Computed values

CHGNet 0.3.0+D3(BJ) (machine-learned potential) gives BiSbTe<sub>3</sub> (space group #11) a unit cell volume of 326.2 Å³ and a number of atoms in the cell of 10.
DFT-HSE06 gives NbW (space group #131) a unit cell volume (8 atoms) of 135.8 Å³.
DFT-r2SCAN predicts that ordered Ge<sub>0.5</sub>Sn<sub>0.5</sub>Pb<sub>2</sub>C<sub>2</sub> (space group #82) has a unit cell volume of 404.4 Å³, a number of atoms in the cell of 20 and a volume per atom of 20.22 Å³.
DFT-r2SCAN gives Ni<sub>2</sub>RaAs<sub>2</sub> (space group #139) a unit cell volume (10 atoms) of 210.5 Å³ and a volume per atom of 21.05 Å³.
HSE12 predicts that IrLa (space group #12) has a unit cell volume of 246.3 Å³ and a number of formula units Z of 4.
DFT-PBEsol predicts that WC-type vanadium(III) nitride has a unit cell volume (2 atoms) of 16.68 Å³.
DFT-PBEsol gives rock-salt cadmium monosulfide a unit cell volume (8 atoms) of 157.4 Å³ and a volume per atom of 19.67 Å³.
DFT-HSE06 predicts that CuTi<sub>6</sub>P<sub>2</sub> (space group #189) has a unit cell volume (9 atoms) of 133.0 Å³.